Within PBEsol+DMFT, the Pt$_4$Rh(0001) surface (space group R$\bar{3}$m, #166) (11.2 Å film) is found to have an electronic heat capacity coefficient γ of 26.870 mJ/(mol K²).
RhCo$_5$Se$_{12}$ (space group C2/m, #12) was studied in r2SCAN+rVV10, where its energy above hull equals 80 meV/atom, its cohesive energy equals 3.82 eV/atom, its states at Fermi level equals 0.53 per eV per atom, its unenhanced Sommerfeld coefficient equals 22.5 mJ/(mol K²) and its density equals 6.71 g/cm³.
AuRh$_3$Y$_2$Ge$_4$ (space group P$\bar{4}$m2, #115) was studied in r2SCAN, where its energy above hull equals 82 meV/atom, its cohesive energy equals 5.13 eV/atom, its states at Fermi level equals 0.52 per eV per atom, its unenhanced Sommerfeld coefficient equals 12.3 mJ/(mol K²), its density equals 8.96 g/cm³ and its formation energy with spin-orbit coupling equals -0.788 eV/atom.
Within r2SCAN, Sn$_6$Au$_5$ (space group C2/m, #12) is found to have an energy above hull of 76 meV/atom, a cohesive energy of 3.38 eV/atom, a states at Fermi level of 0.41 per eV per atom, an unenhanced Sommerfeld coefficient of 10.7 mJ/(mol K²), a density of 10.23 g/cm³ and a formation energy with spin-orbit coupling of -0.052 eV/atom.
Bi$_8$Au$_3$Ni (space group R$\bar{3}$, #148) was studied in r2SCAN+rVV10, where its energy above hull equals 9 meV/atom, its cohesive energy equals 3.05 eV/atom, its states at Fermi level equals 0.53 per eV per atom, its unenhanced Sommerfeld coefficient equals 14.9 mJ/(mol K²), its density equals 12.14 g/cm³ and its formation energy with spin-orbit coupling equals 0.032 eV/atom.
Within PBEsol+DMFT, Pt7Ni4 (space group P-1) (+2% biaxial strain in the (010) plane) is found to have an electronic heat capacity coefficient γ of 85.92 mJ/(mol K²).
Sc6GaAl (space group Pm-3) was studied in r2SCAN, where its energy above hull equals 98 meV/atom, its cohesive energy equals 4.08 eV/atom, its states at Fermi level equals 0.88 per eV per atom, its unenhanced Sommerfeld coefficient equals 16.64 mJ/(mol K²) and its density equals 3.55 g/cm³.
Within r2SCAN, Au$_3$Cu (space group Pm$\bar{3}$m, #221) is found to have an energy above hull of 13 meV/atom, a cohesive energy of 3.56 eV/atom, a states at Fermi level of 0.27 per eV per atom, an unenhanced Sommerfeld coefficient of 2.56 mJ/(mol K²), a density of 16.85 g/cm³ and a formation energy with spin-orbit coupling of -0.033 eV/atom. As measured, Au3Cu (phase not stated) has a formation enthalpy of -16.1 kJ/mol (298 K).
Within r2SCAN, C40 TaSi2 (space group P6222) is found to have a specific heat at 300 K of 0.280 J/(g K) and an electrons part of heat capacity of 0.6 J/(mol K).
Within r2SCAN, PbAu$_2$P$_2$ (space group Cmcm, #63) is found to have an energy above hull of 0.0 meV/atom, a cohesive energy of 3.47 eV/atom, a states at Fermi level of 0.34 per eV per atom, an unenhanced Sommerfeld coefficient of 4.05 mJ/(mol K²), a density of 10.41 g/cm³ and a formation energy with spin-orbit coupling of -0.176 eV/atom.
Within r2SCAN, AgRu$_3$Sc$_4$ (space group P4/mmm, #123) is found to have an energy above hull of 10 meV/atom, a cohesive energy of 5.28 eV/atom, a states at Fermi level of 0.47 per eV per atom, an unenhanced Sommerfeld coefficient of 8.88 mJ/(mol K²) and a density of 7.22 g/cm³.
AlNbPd$_2$ (space group P4/mmm, #123) was studied in r2SCAN, where its vibrational entropy (50 K) equals 10.0 J/(mol K), its vibrational entropy (100 K) equals 39.6 J/(mol K), its vibrational entropy (200 K) equals 91.2 J/(mol K), its vibrational entropy (298 K) equals 127.2 J/(mol K), its vibrational entropy (600 K) equals 194.0 J/(mol K) and its vibrational entropy (1000 K) equals 244.4 J/(mol K).
NiTi$_3$V$_2$P$_6$O$_{24}$ (space group R3, #146) was studied in r2SCAN+U, where its isochoric heat capacity (50 K) equals 68 J/(mol K), its isochoric heat capacity (100 K) equals 216 J/(mol K), its isochoric heat capacity (200 K) equals 446 J/(mol K), its isochoric heat capacity (298 K) equals 583 J/(mol K), its isochoric heat capacity (600 K) equals 774 J/(mol K) and its isochoric heat capacity (1000 K) equals 846 J/(mol K).
Al$_2$Co$_3$Ti$_2$ (space group R3m, #160) was studied in PBEsol+DMFT, where its electronic heat capacity coefficient γ equals 40.957 mJ/(mol K²).
PtV2Te6 (space group C2/m) was studied in r2SCAN+rVV10, where its energy above hull equals 191 meV/atom, its cohesive energy equals 3.76 eV/atom, its states at Fermi level equals 0.25 per eV per atom, its unenhanced Sommerfeld coefficient equals 5.22 mJ/(mol K²), its density equals 7.67 g/cm³ and its formation energy with spin-orbit coupling equals -0.302 eV/atom.
ScY$_5$ (space group Cm, #8) was studied in r2SCAN, where its energy above hull equals 24 meV/atom, its cohesive energy equals 4.08 eV/atom, its states at Fermi level equals 0.86 per eV per atom, its unenhanced Sommerfeld coefficient equals 12.12 mJ/(mol K²) and its density equals 4.20 g/cm³.